{"formula": "Y₃CuSiS₇", "sg": "P6₃, #173", "case": "F at the S position (FS), 6c lattice site at (0.11, 0.58, 0.74) in reduced coordinates", "xc": "HSE06 hybrid DFT", "transition level above valence band (+1/-1) [eV]": 2.15, "transition level below conduction band (+1/-1) [eV]": 0.60}
{"formula": "ZnInGeAs₃", "sg": "Cm, #8", "case": "Al at the Ge position (AlGe)", "xc": "HSE06 hybrid DFT", "transition level above valence band (0/-1) [eV]": 0.05, "transition level below conduction band (0/-1) [eV]": 0.26}
{"formula": "Ag₂SO₃ (silver sulphite)", "sg": "P2₁/c, #14", "case": "Ca at the Ag position (CaAg), at (0.07, 0.02, 0.2) on a 4e lattice site", "xc": "r2SCAN with HSE06 band edges", "remark": "further charges may be stable", "transition level above valence band (+1/-1) [eV]": 2.63, "transition level below conduction band (+1/-1) [eV]": 0.88}
{"formula": "ordered BeSe₀.₅S₀.₅", "sg": "I4̄2d, #122", "case": "F at the Se position (FSe)", "xc": "HSE06 hybrid DFT", "transition level above valence band (+1/0) [eV]": 3.10, "transition level below conduction band (+1/0) [eV]": 0.59, "transition level above valence band (0/-1) [eV]": 3.19, "transition level below conduction band (0/-1) [eV]": 0.51}
{"formula": "ordered Cd₀.₂Zn₀.₈Se", "sg": "I4̄m2, #119", "case": "interstitial H atom (Hᵢ)", "xc": "DD-RSH-CAM", "transition level above valence band (+1/-1) [eV]": 2.08, "transition level below conduction band (+1/-1) [eV]": 0.62}
{"formula": "PtP₂S₆", "sg": "C2, #5", "case": "O at the S position (OS), 4c lattice site at (0.24, -0.0, 0.76) in reduced coordinates", "xc": "HSE06 hybrid DFT", "transition level above valence band (0/-1) [eV]": 1.45, "transition level below conduction band (0/-1) [eV]": 0.46}
{"formula": "4H-carborundum", "sg": "P6₃mc, #186", "case": "F at the C position (FC)", "xc": "HSE06 hybrid DFT", "transition level above valence band (+3/+1) [eV]": 1.11, "transition level below conduction band (+3/+1) [eV]": 2.03, "transition level above valence band (+1/0) [eV]": 2.86, "transition level below conduction band (+1/0) [eV]": 0.28, "transition level above valence band (0/-1) [eV]": 3.02, "transition level below conduction band (0/-1) [eV]": 0.12}
{"formula": "Ba₂ZnMoO₆ (barium zinc molybdenum oxide)", "sg": "Fm3̄m, #225", "case": "Ba vacancy (VBa)", "xc": "HSE06 hybrid DFT", "remark": "further charges may be stable", "transition level above valence band (+3/+2) [eV]": 0.91, "transition level below conduction band (+3/+2) [eV]": 2.72, "transition level above valence band (+2/-2) [eV]": 1.27, "transition level below conduction band (+2/-2) [eV]": 2.36}
{"formula": "orthorhombic La₂TiO₅", "case": "interstitial H atom (Hᵢ)", "xc": "HSE06 hybrid DFT", "transition level above valence band (+1/-1) [eV]": 3.43, "transition level below conduction band (+1/-1) [eV]": 1.69}
{"formula": "kyawthuite (bismuth antimonate)", "case": "O self-interstitial (Oᵢ)", "xc": "HSE06 hybrid DFT", "remark": "further charges may be stable", "transition level above valence band (+4/+1) [eV]": 0.45, "transition level below conduction band (+4/+1) [eV]": 3.84, "transition level above valence band (+1/0) [eV]": 1.66, "transition level below conduction band (+1/0) [eV]": 2.63, "transition level above valence band (0/-2) [eV]": 2.78, "transition level below conduction band (0/-2) [eV]": 1.51}
{"formula": "LaAg₃P₂S₈", "sg": "C2/c, #15", "case": "S vacancy (VS), crystallographic site 8f, atomic coordinates (0.13, 0.05, 0.02)", "xc": "r2SCAN with HSE06 band edges", "remark": "further charges may be stable", "transition level above valence band (+2/+1) [eV]": 0.33, "transition level below conduction band (+2/+1) [eV]": 2.71, "transition level above valence band (+1/0) [eV]": 0.35, "transition level below conduction band (+1/0) [eV]": 2.69}
{"formula": "C₁₉H₂₀O", "sg": "Cmc2₁, #36", "case": "Cl at the O position (ClO)", "xc": "r2SCAN+rVV10 with HSE06 band edges", "transition level above valence band (+1/0) [eV]": 0.69, "transition level below conduction band (+1/0) [eV]": 3.69, "transition level above valence band (0/-1) [eV]": 4.19}
{"formula": "cubic Y2O3", "sg": "Ia-3", "case": "Hf on Y's site next to a vacancy of Y", "xc": "HSE06 hybrid DFT", "remark": "the host may rearrange around Hf_Y–v_Y(+1)", "transition level above valence band (+1/-2) [eV]": 1.55, "transition level below conduction band (+1/-2) [eV]": 4.11}
{"formula": "Cu₂ZnSnS₄ (copper zinc tin sulfide)", "sg": "I4̄, #82", "case": "Zn vacancy (VZn)", "xc": "r2SCAN with HSE06 band edges", "remark": "further charges may be stable", "transition level above valence band (0/-1) [eV]": 0.11, "transition level below conduction band (0/-1) [eV]": 1.20, "transition level above valence band (-1/-2) [eV]": 0.36, "transition level below conduction band (-1/-2) [eV]": 0.94}
{"formula": "LaSiBO₅ stillwellite", "sg": "P3₁, #144", "case": "N at the O position (NO), 3a (0.33, 0.14, 0.31)", "xc": "r2SCAN with HSE06 band edges", "transition level above valence band (+1/0) [eV]": 0.45, "transition level below conduction band (+1/0) [eV]": 6.72, "transition level above valence band (0/-1) [eV]": 1.97, "transition level below conduction band (0/-1) [eV]": 5.20}
{"formula": "Ba₂OTe", "sg": "P4/nmm, #129", "case": "O vacancy (VO)", "xc": "r2SCAN+rVV10 with HSE06 band edges", "remark": "further charges may be stable", "transition level above valence band (+2/+1) [eV]": 1.56, "transition level below conduction band (+2/+1) [eV]": 1.04}
{"formula": "CdZnGe2P4", "sg": "I-4", "case": "Li on Zn's site", "xc": "r2SCAN with HSE06 band edges", "transition level above valence band (0/-1) [eV]": 0.03, "transition level below conduction band (0/-1) [eV]": 1.82}
{"formula": "InTe (indium(II) telluride)", "sg": "R3m, #160", "case": "N at the Te position (NTe), 3a (0, 0, 0.28)", "xc": "r2SCAN+rVV10 with HSE06 band edges", "transition level above valence band (0/-1) [eV]": 0.07, "transition level below conduction band (0/-1) [eV]": 0.95}
{"formula": "Cu₂HgGeTe₂Se₂", "sg": "C2, #5", "case": "Sb at the Ge position (SbGe)", "xc": "r2SCAN+rVV10 with HSE06 band edges", "transition level above valence band (+1/0) [eV]": 0.42, "transition level below conduction band (+1/0) [eV]": 0.00}
{"formula": "LaSb₅O₁₂", "sg": "R3̄m, #166", "case": "S at the O position (SO), 18h site at (0.13, 0.87, 0.72)", "xc": "HSE06 hybrid DFT", "transition level above valence band (+4/0) [eV]": 1.34, "transition level below conduction band (+4/0) [eV]": 3.36}
{"formula": "Na₁₄Mg₂Te₉ (sodium magnesium telluride)", "sg": "P3̄, #147", "case": "N at the Te position (NTe), at (x, y, z) = (0.05, 0.69, 0.66), Wyckoff 6g", "xc": "r2SCAN+rVV10 with HSE06 band edges", "transition level above valence band (+2/+1) [eV]": 0.55, "transition level below conduction band (+2/+1) [eV]": 2.48, "transition level above valence band (+1/0) [eV]": 0.72, "transition level below conduction band (+1/0) [eV]": 2.30, "transition level above valence band (0/-1) [eV]": 1.57, "transition level below conduction band (0/-1) [eV]": 1.46}
{"formula": "Mg₂AsN₃", "sg": "Cmc2₁, #36", "case": "Mo at the As position (MoAs)", "xc": "DD-RSH-CAM", "transition level above valence band (+1/0) [eV]": 2.62, "transition level below conduction band (+1/0) [eV]": 2.33, "transition level above valence band (0/-1) [eV]": 4.43, "transition level below conduction band (0/-1) [eV]": 0.52}
{"formula": "C₂₀H₄₄Li₂N₄", "sg": "P1̄, #2", "case": "N vacancy (VN)", "xc": "DD-RSH-CAM", "remark": "further charges may be stable", "transition level above valence band (+1/0) [eV]": 4.36, "transition level below conduction band (+1/0) [eV]": 2.22, "transition level above valence band (0/-1) [eV]": 4.45, "transition level below conduction band (0/-1) [eV]": 2.13}
{"formula": "Pb₂Ti₃O₈ (lead titanium oxide)", "sg": "C2/m, #12", "case": "Pb vacancy (VPb)", "xc": "r2SCAN+rVV10 with HSE06 band edges", "remark": "further charges may be stable", "transition level above valence band (+2/-2) [eV]": 0.24, "transition level below conduction band (+2/-2) [eV]": 2.58}